Calculated properties

Formula & Symmetry & System & Theory & Remark & Result & observed \\
\hline
cubic gamma-brass Cr₅Al₈ & - & - & r2SCAN & - & energy above hull 61 meV/atom; cohesive energy 3.71 eV/atom; states at Fermi level 0.34 per eV per atom; unenhanced Sommerfeld coefficient 10.3 mJ/(mol K²); density 4.15 g/cm³ & Cr5Al8 (R3m): density 4.261 g/cm³ (X-ray) \\
(110) V₄Pt₅Au surface & #123 & 3.8 Å slab & PBEsol+DMFT & - & electronic heat capacity coefficient γ 49.26 mJ/(mol K²) & - \\
ZrSnF₆ & #13 & element: Sn & r2SCAN+rVV10, harmonic, at constant volume & - & harmonic heat capacity at 298 K by r2SCAN 171.2 J/(mol K) & - \\
Tm₃Ni₁₃B₂ & #191 & - & r2SCAN & - & energy above hull 3 meV/atom; states at Fermi level 0.49 per eV per atom; unenhanced Sommerfeld coefficient 20.9 mJ/(mol K²); density 9.73 g/cm³; net moment without 4f moments 0.00 μB per formula unit & - \\
KSb₄F₁₃ & #82 & - & r2SCAN & - & isochoric heat capacity (50 K) 126 J/(mol K); isochoric heat capacity (100 K) 238 J/(mol K); isochoric heat capacity (200 K) 346 J/(mol K); isochoric heat capacity (298 K) 392 J/(mol K); isochoric heat capacity (600 K) 432 J/(mol K); isochoric heat capacity (1000 K) 443 J/(mol K) & - \\
Ni₂CoCuIn₂ & #156 & +1.5% equibiaxial strain in (0001) & PBEsol+DMFT & - & electronic heat capacity coefficient γ 19.962 mJ/(mol K²) & - \\
Mn(O₂)₂ & #10 & - & r2SCAN & - & energy above hull 483 meV/atom; cohesive energy 3.65 eV/atom; states at Fermi level 0.25 per eV per atom; unenhanced Sommerfeld coefficient 2.95 mJ/(mol K²); density 3.81 g/cm³ & - \\
Au4Cd & I4/m & - & r2SCAN, harmonic, at constant volume & - & harmonic heat capacity at 298 K by r2SCAN 123.0 J/(mol K) & - \\
SrHfPtAu₂ & #11 & - & PET-MAD, harmonic, on a structure that the potential relaxed and DFT didn't & - & ratio of the lowest phonon gap's upper edge to its lower (1 if there is no gap) by a learned potential 1; zero-point energy by a learned potential 17.6 meV per atom; vibrational entropy at 298 K by a learned potential 235.0 J/(mol K) & - \\
BiSnSe & #8 & - & r2SCAN+rVV10 & - & energy above hull 66 meV/atom; cohesive energy 3.16 eV/atom; states at Fermi level 0.016 per eV per atom; unenhanced Sommerfeld coefficient 0.12 mJ/(mol K²); density 7.44 g/cm³; formation energy with spin-orbit coupling -0.247 eV/atom & - \\
Cs(O₂)₄ & #12 & - & r2SCAN & - & energy above hull 0.0 meV/atom; cohesive energy 2.95 eV/atom; states at Fermi level 0.46 per eV per atom; unenhanced Sommerfeld coefficient 9.72 mJ/(mol K²); density 2.87 g/cm³ & - \\
Au₄Al with 2/16 of the Au sublattice occupied by Pt & - & - & r2SCAN & - & volume change on forming from the elements -1.56 %; heat of formation -0.286 eV/atom; energy above competing phases 0.042 eV/atom & - \\
BaSrIn6 & Pmm2 & - & r2SCAN & - & energy above hull 96 meV/atom; cohesive energy 2.74 eV/atom; states at Fermi level 0.37 per eV per atom; unenhanced Sommerfeld coefficient 6.96 mJ/(mol K²); density 6.24 g/cm³ & - \\
MnCo₂AlC & #123 & - & r2SCAN & - & energy above hull 186 meV/atom; cohesive energy 4.88 eV/atom; states at Fermi level 0.53 per eV per atom; unenhanced Sommerfeld coefficient 6.30 mJ/(mol K²); density 6.61 g/cm³ & - \\
AgInSbSe₄ & #74 & - & r2SCAN+rVV10 & - & isochoric heat capacity (50 K) 81.2 J/(mol K); isochoric heat capacity (100 K) 135.1 J/(mol K); isochoric heat capacity (200 K) 162.4 J/(mol K); isochoric heat capacity (298 K) 169.4 J/(mol K); isochoric heat capacity (600 K) 172.9 J/(mol K); isochoric heat capacity (1000 K) 174.3 J/(mol K) & - \\
Co₂IrPtAl₁₂ & #6 & - & PBEsol+DMFT & - & electronic heat capacity coefficient γ 39.02 mJ/(mol K²) & - \\
Sr₂WO₄S & #2 & - & PET-MAD, harmonic, at constant volume, on a structure that the potential relaxed and DFT didn't & - & harmonic heat capacity at 298 K by a learned potential 162.4 J/(mol K) & - \\
Cs₆TlGaSb₄ & #11 & - & r2SCAN, harmonic & - & ratio of the lowest phonon gap's upper edge to its lower (1 if there is no gap) by r2SCAN 1.28; zero-point energy by r2SCAN 12.3 meV per atom; vibrational entropy at 298 K by r2SCAN 706 J/(mol K) & - \\
TiNbRu & #63 & - & r2SCAN & - & energy above hull 34 meV/atom; cohesive energy 6.33 eV/atom; states at Fermi level 0.41 per eV per atom; unenhanced Sommerfeld coefficient 2.88 mJ/(mol K²); density 8.53 g/cm³ & - \\
Hf8Pd3Cu & P4/mmm & - & r2SCAN & - & energy above hull 4 meV/atom; cohesive energy 6.01 eV/atom; states at Fermi level 0.59 per eV per atom; unenhanced Sommerfeld coefficient 16.7 mJ/(mol K²); density 13.11 g/cm³; formation energy with spin-orbit coupling -0.421 eV/atom & - \\
scandium monocarbide & #189 & - & r2SCAN with the coupling to phonons & - & Sommerfeld coefficient γ in r2SCAN 1.54 mJ/(mol K²) & ScC (Fm-3m): Sommerfeld coefficient 6 mJ/(mol K²) (low-temperature specific heat) \\
Ti₂PbC & #194 & - & r2SCAN & - & energy above hull 0.0 meV/atom; cohesive energy 5.63 eV/atom; states at Fermi level 0.51 per eV per atom; unenhanced Sommerfeld coefficient 4.84 mJ/(mol K²); density 8.39 g/cm³; formation energy with spin-orbit coupling -0.686 eV/atom & density 8.55 g/cm³ (theoretical density from lattice parameters) \\
MgZrZn₁₁ & #12 & - & r2SCAN & - & energy above hull 58 meV/atom; cohesive energy 1.94 eV/atom; states at Fermi level 0.25 per eV per atom; unenhanced Sommerfeld coefficient 7.5 mJ/(mol K²); density 7.07 g/cm³ & - \\
a-ZrAlNi (atomic ratio Zr:Al:Ni = 55:27:18) & - & - & r2SCAN & a learned potential made the glass & states at Fermi level 0.81 per eV per atom; bare Sommerfeld coefficient 2.3 ×10⁻⁴ k_B/K per atom & - \\
FeCo₂ & #164 & - & r2SCAN & - & energy above hull 22 meV/atom; cohesive energy 4.83 eV/atom; states at Fermi level 0.82 per eV per atom; unenhanced Sommerfeld coefficient 5.79 mJ/(mol K²); density 8.55 g/cm³ & - \\
lithium zinc germanate (Li2ZnGeO4) & #7 & - & r2SCAN & - & vibrational entropy (50 K) 7.2 J/(mol K); vibrational entropy (100 K) 28.0 J/(mol K); vibrational entropy (200 K) 81.6 J/(mol K); vibrational entropy (298 K) 132.8 J/(mol K); vibrational entropy (600 K) 248.8 J/(mol K); vibrational entropy (1000 K) 344.8 J/(mol K) & - \\
K₃NaIr₂O₉ & #194 & - & r2SCAN & - & energy above hull 0.0 meV/atom; cohesive energy 4.12 eV/atom; states at Fermi level 0.50 per eV per atom; unenhanced Sommerfeld coefficient 17.8 mJ/(mol K²); density 5.02 g/cm³; formation energy with spin-orbit coupling -1.233 eV/atom & - \\
Cu₂Mg(PO₄)₂ & #1 & - & r2SCAN & - & isochoric heat capacity (50 K) 29 J/(mol K); isochoric heat capacity (100 K) 83 J/(mol K); isochoric heat capacity (200 K) 165 J/(mol K); isochoric heat capacity (298 K) 214 J/(mol K); isochoric heat capacity (600 K) 282 J/(mol K); isochoric heat capacity (1000 K) 307 J/(mol K) & - \\
SrSiN2 & P21/c & - & r2SCAN & - & isochoric heat capacity (50 K) 13.2 J/(mol K); isochoric heat capacity (100 K) 30.0 J/(mol K); isochoric heat capacity (200 K) 53.2 J/(mol K); isochoric heat capacity (298 K) 68.0 J/(mol K); isochoric heat capacity (600 K) 88.4 J/(mol K); isochoric heat capacity (1000 K) 95.2 J/(mol K) & - \\
BaCoGa₄ & #51 & - & r2SCAN & - & energy above hull 81 meV/atom; cohesive energy 3.36 eV/atom; states at Fermi level 0.41 per eV per atom; unenhanced Sommerfeld coefficient 5.76 mJ/(mol K²); density 6.54 g/cm³ & - \\
Sc4Ir2PdZn & R-3m & - & r2SCAN & - & energy above hull 4 meV/atom; cohesive energy 5.40 eV/atom; states at Fermi level 0.56 per eV per atom; unenhanced Sommerfeld coefficient 10.64 mJ/(mol K²); density 8.86 g/cm³; formation energy with spin-orbit coupling -0.904 eV/atom & - \\
Hg₂(H₂S)(SH) & #1 & - & r2SCAN+rVV10 & - & energy above hull 112 meV/atom; cohesive energy 2.13 eV/atom; states at Fermi level 0.07 per eV per atom; unenhanced Sommerfeld coefficient 1.12 mJ/(mol K²); density 5.63 g/cm³; formation energy with spin-orbit coupling -0.033 eV/atom & - \\